Calculated properties

We ran r²SCAN on Y₄Sc₃Rh₂ [C2/m] and found that its theoretical band gap is 0.00 eV.
We ran HSE06 + spin-orbit coupling on HfGa2 [I41/amd] and found that its undoped Seebeck coefficient (600 K) is 7 μV/K and its undoped Seebeck coefficient (900 K) is 12 μV/K.
When Ru2P on InP(001) is calculated with r2SCAN with HSE06 band edges (remark: this method failed its lab check), the electron barrier is 0.45 eV and the hole barrier is 0.89 eV.
When Mn₃FeS₄ [P4̄3m] is calculated with r²SCAN, the energy above hull is 91 meV/atom, the cohesive energy is 4.16 eV/atom and the density is 3.28 g/cm³.
When Sc6Zn5Ge [Cmmm] is calculated with r²SCAN, the elastic constant (C11) is 166 GPa, the elastic constant (C12) is 24.9 GPa, the elastic constant (C13) is 68.6 GPa, the elastic constant (C22) is 159 GPa, the elastic constant (C23) is 62.8 GPa and the elastic constant (C33) is 123 GPa.
We ran r²SCAN on AgS₂O₆F₂ [P2₁/c] and found that its mean Bader basin volume (Ag) is 15.9 Å³, its mean Bader basin volume (S) is 3.7 Å³, its mean Bader basin volume (O) is 16.8 Å³ and its mean Bader basin volume (F) is 16.0 Å³.
We ran r²SCAN on Ag₂GeO₃ [Aem2] and found that its density is 6.16 g/cm³.
We ran r²SCAN on the Y₂Mo₄O₁₅(100) surface [P2₁/c] (slab: large) and found that its adsorption energy of H2O by r2SCAN is -0.87 eV.
When Ca5Zn4 [C2/m] is calculated with r²SCAN, the shear modulus is 8.4 GPa, the Young's modulus is 22.8 GPa, the Poisson ratio is 0.36, the density is 3.07 g/cm³, the hydrostatic bulk modulus is 21.3 GPa and the universal anisotropy index is 28.
We ran r2SCAN+U on AuCrF₆ [R3̄] (at a temperature of 300 K) and found that its lattice thermal conductivity (a) is 7.8 W/(m K), its lattice thermal conductivity (b) is 7.8 W/(m K) and its lattice thermal conductivity (c) is 10 W/(m K).
We ran r²SCAN on the (10-14) surface of Zr2NiP2 [P63/mmc] (no spin) and found that its work function is 3.95 eV.
We ran r²SCAN on Mg₂TiSnO₆ [R3] and found that its hole mass (harmonic mean over directions) is 1.685 m_e and its highest zone-centre vibration of the computed cell is 684.8 cm⁻¹.
We ran r²SCAN on SrHg₄Cd [P6̄] and found that its spin polarisation of the current, negative for the minority spin is 0.00 %, its lowest plasma frequency of any direction is 3.58 eV, its highest plasma frequency of any direction is 5.57 eV, its resistivity times mean free path is 20.2 10⁻¹⁶ Ω m², its resistivity times mean free path, along the best axis is 12.9 10⁻¹⁶ Ω m² and its resistivity times mean free path, along the worst axis is 28.1 10⁻¹⁶ Ω m².
When ordered AlSe₀.₅S₀.₅ [P2/m] is calculated with GW (G₀W₀@r2SCAN), the theoretical band gap is 2.80 eV.
When ZrMo₃N₂ [Amm2] is calculated with HSE, the energy of formation is -0.50 eV/atom.
We ran HSE on a ruthenium substitutional on hafnium (RuHf) in a-La₂Hf₂O₇ (remark: this method missed its lab check; a learned potential made the glass; often inside a band) and found that its standard deviation over sites of the vertical level above valence band (charge +1 to +2) is 0.24 eV.
When YCuZn₂ [Cmcm] is calculated with r²SCAN (remark: metallic, and in good metals electrons carry most of the heat), the bulk over shear modulus is 2.64, the longitudinal sound speed is 4.42 km/s, the transverse sound speed is 2.22 km/s, the mean sound speed is 2.48 km/s, the Debye temperature is 286 K and the minimum lattice thermal conductivity is 0.74 W/(m K).
We ran r²SCAN on the Y₂SiO₄S(011) surface [Pbcm] (top layer O, then S, from the bulk band edges) and found that its surface electron affinity is 1.84 eV.
We ran r2SCAN+rVV10 on the SrMg₂As₂(0001) surface [P3̄m1] (top layer Mg, then As) and found that its outer atoms move out from slab middle (Mg) is -0.15 Å.
We ran HSE on the lanthanum–niobium complex (LaZr–NbZr) in monoclinic ZrO₂ (remark: the host may rearrange around La_Zr–Nb_Zr(+2); shallow levels aren't counted) and found that its highest stable charge is 2 e.
When Rb₂K₂BeAsP [R3m] is calculated with r²SCAN, the energy of formation is -0.53 eV/atom.
When Bi₃Te₄ [Cmmm] is calculated with r2SCAN+rVV10, the colour CIELAB (L*) is 86, the colour CIELAB (a*) is -1, the colour CIELAB (b*) is 2 and the colour CIELAB (C*) is 2.
We ran HSE06+BSE on C₇H₇IO₄ [P1̄] and found that its binding energy of the lowest direct exciton is 1.225 eV and its energy of the lowest bright exciton is 2.248 eV.
We ran r2SCAN+U on CrP₄O₁₂ [P1̄] and found that its bulk over shear modulus is 1.01, its longitudinal sound speed is 5.26 km/s, its transverse sound speed is 3.43 km/s, its mean sound speed is 3.76 km/s, its Debye temperature is 473 K and its minimum lattice thermal conductivity is 1.2 W/(m K).